compound & space group & functional & DOS(EF) [per eV per atom] \\
\hline
AlGa5Mg6 & #71 & r2SCAN & 0.31 \\